First-principles data

| Formula | Space group | Theory | Result |
|---|---|---|---|
| Cr2RbCs3Br9 | P-3m1, No. 164 | r²SCAN+U+rVV10 | effective mass of holes in the a–b plane 1.4 m₀; m_h* (∥ c) 1.9 m₀ |
| Cs6HI3Cl2 | C2/m | r²SCAN+rVV10 | hole mass along an axis tilted 12° from [10−1] 12 m₀; hole mass along an axis tilted 12° from [101] 33 m₀; b-axis hole mass m_h,b 49 m₀ |
| CdCeNa2O4 | P2/m, No. 10 | r2SCAN meta-GGA | hole mass along an axis tilted 6° from [10−1] 1.6 m₀; b-axis hole mass m_h,b 4.4 m₀; hole mass along an axis tilted 4° from [101] 5.7 m₀ |
| Zn4Y8Ba5O21 | I4/m, No. 87 | r2SCAN meta-GGA | effective mass of holes in the a–b plane 6.2 m₀; m_h* (∥ c) 0.65 m₀ |
| Mg2CaAsP | P3m1, No. 156 | r2SCAN meta-GGA | effective mass of holes in the a–b plane 1.1 m₀; m_h* (∥ c) 0.26 m₀ |
| SrTl2Te2 | R-3m, No. 166 | r²SCAN+rVV10 | effective mass of holes in the a–b plane 0.29 m₀; m_h* (∥ c) 0.44 m₀ |
| WBaN3 | C2, No. 5 | r2SCAN meta-GGA | effective mass of holes at 4° to the bc-plane normal 0.67 m₀; effective hole mass along a direction tilted 4° from the c axis 3.0 m₀; b-axis hole mass m_h,b 4.2 m₀ |
| Ba2HI2F | P-4m2 | r²SCAN+rVV10 | effective mass of holes in the a–b plane 2.1 m₀; m_h* (∥ c) 1.3 m₀ |
| ZnTlLiSe2 | C2/m, No. 12 | r2SCAN meta-GGA | valence-band hole effective mass at an angle of 5° to the reciprocal axis c* 0.35 m₀; b-axis hole mass m_h,b 0.99 m₀; valence-band hole effective mass at an angle of 5° to a 2.5 m₀ |
| Cu3DyPb2Sr2O8 | P4/mmm, No. 123 | r2SCAN meta-GGA | effective mass of holes in the a–b plane 0.38 m₀ |
| Rb3(B12H12)Cl | R-3m | r2SCAN meta-GGA | effective mass of holes in the a–b plane 4.2 m₀; m_h* (∥ c) 6.3 m₀ |
| 4H-barium manganese trioxide | - | r²SCAN+U | effective mass of holes in the a–b plane 2.8 m₀; m_h* (∥ c) 3.2 m₀ |
| LiNa2AsSe4 | I-4, No. 82 | r²SCAN+rVV10 | effective mass of holes in the a–b plane 1.7 m₀; m_h* (∥ c) 0.73 m₀ |
| Mg2TeI2 | R-3m | r²SCAN+rVV10 | effective mass of holes in the a–b plane 0.70 m₀ |
| Na2OHI | P21/m, No. 11 | r2SCAN meta-GGA | b-axis hole mass m_h,b 0.26 m₀; effective mass of holes at 4° to the bc-plane normal 7.2 m₀; effective hole mass along a direction tilted 4° from the c axis 14 m₀ |
| PdRb2I3F | Amm2, No. 38 | r²SCAN+rVV10 | hole eff. mass (a direction) 0.66 m₀; b-axis hole mass m_h,b 4.4 m₀; m_h* (∥ c) 12 m₀ |
| PbHgCs2 | Cmcm, No. 63 | r2SCAN meta-GGA | hole eff. mass (a direction) 0.63 m₀; b-axis hole mass m_h,b 2.1 m₀; m_h* (∥ c) 2.6 m₀ |
| Y(NH3)(BH4)3 (yttrium borohydride monoammoniate) | Cmc21, No. 36 | r²SCAN+rVV10 | b-axis hole mass m_h,b 1.3 m₀; hole eff. mass (a direction) 2.4 m₀; m_h* (∥ c) 6.5 m₀ |
| NbGdSrBaO6 | P-1, No. 2 | r2SCAN meta-GGA | hole effective mass at 8° from the b axis 2.3 m₀; hole mass along an axis tilted 20° from [10−1] 2.5 m₀; hole mass along an axis tilted 4° from [101] 3.0 m₀ |
| WMoO6 | P21/c | r2SCAN meta-GGA | b-axis hole mass m_h,b 3.1 m₀; hole eff. mass (a direction) 3.5 m₀; hole effective mass perpendicular to the ab plane 6.7 m₀ |
| K2ZrF6 (dipotassium hexafluorozirconate) | C2/c, No. 15 | r2SCAN meta-GGA | b-axis hole mass m_h,b 7.2 m₀; effective mass of holes normal to the (100) plane 12 m₀ |
| Ba5Ge2N6 | C2/c | r2SCAN meta-GGA | hole mass along an axis tilted 11° from [10−1] 3.0 m₀; b-axis hole mass m_h,b 5.1 m₀; hole mass along an axis tilted 6° from [101] 5.8 m₀ |
| Mg3La2SiP6 | Pnma, No. 62 | r2SCAN meta-GGA | m_h* (∥ c) 0.75 m₀; b-axis hole mass m_h,b 1.1 m₀; hole eff. mass (a direction) 3.5 m₀ |
| C3H5N3O2 | Pna21 | r²SCAN+rVV10 | b-axis hole mass m_h,b 3.5 m₀; m_h* (∥ c) 5.2 m₀ |
| Ti8Sr5Ba3O24 | P4/mmm, No. 123 | r2SCAN meta-GGA | effective mass of holes in the a–b plane 1.9 m₀; m_h* (∥ c) 2.0 m₀ |
| Ba2GeTe3 | C2/c, No. 15 | r²SCAN+rVV10 | b-axis hole mass m_h,b 1.3 m₀; effective hole mass along a direction tilted 10° from the c axis 1.6 m₀; effective mass of holes at 10° to the bc-plane normal 2.4 m₀ |
| Li2SrNb2O7 | Cmcm | r2SCAN meta-GGA | m_h* (∥ c) 3.1 m₀; b-axis hole mass m_h,b 5.5 m₀; hole eff. mass (a direction) 7.8 m₀ |
| ZnYAsO | P4/nmm, No. 129 | r2SCAN meta-GGA | effective mass of holes in the a–b plane 0.29 m₀; m_h* (∥ c) 1.9 m₀ |
| NdMnO4 | I41/amd | r²SCAN+U | effective mass of holes in the a–b plane 7.0 m₀; m_h* (∥ c) 1.9 m₀ |
| C24H24FeN6O2Se2 | P-1, No. 2 | r²SCAN+rVV10 | hole effective mass at 10° from the normal to the ac plane 8.6 m₀; hole mass along an axis tilted 14° from [101] 27 m₀ |
| NbFr2OF5 | I4mm, No. 107 | r2SCAN meta-GGA | effective mass of holes in the a–b plane 24 m₀ |
| MnNb3P6O24 | P1, No. 1 | r²SCAN+U | hole mass along an axis tilted 12° from [101] 4.2 m₀; hole mass along an axis tilted 12° from [110] 5.2 m₀ |